Calculated properties

BeZnSn2As4 (I-4, tetragonal), Al_Sn, 2d site at (0, 0.5, 0.75), at the chemical potential limit giving the lowest defect formation energy by r2SCAN with HSE06 band edges -> formation energy for EF in the middle of the band gap -0.11 eV
Bi2TeS2 (R3m), Pb on Bi's site, site 3a at 0 0 0.21, in the growth that favours it most by r2SCAN+rVV10 with HSE06 band edges -> formation energy for EF in the middle of the band gap 0.27 eV
wurtzite-stannite Cu2CdSnS4, V_Cu, at the chemical potential limit most favorable to the defect by r2SCAN with HSE06 band edges -> formation energy for EF in the middle of the band gap 0.55 eV
scheelite SrWO4 (I41/a), interstitial Sr, in the growth that favours it most by r2SCAN with HSE06 band edges (remark: further charges may be stable) -> formation energy for EF in the middle of the band gap 2.76 eV